r2SCAN+rVV10 and r2SCAN run on Ba3Se2S (P-3m1) finished: wavenumber of the most intense infrared band = 113 cm-1, infrared intensity IIR of the strongest IR-active phonon = 547 km/mol, total integrated IR intensity = 1515 km/mol, ωLO,max = 235 cm-1
r2SCAN run on Cs₂CuAuC₄ (P4/mmm) (remark: doubtful) finished: mh* (harmonic average over directions) = 0.828 m0